Simulation summary

| Compound | Space group | Case | Method | Refractive index at 318 nm | Birefringence at 318 nm |
|---|---|---|---|---|---|
| Ba2Br2F4O2U | I4/mmm | gap: HSE06, wavelength: 318, thickness: 500 | r2SCAN with independent particles and HSE06's gap, at 318 nm | 1.85 | 0.124 |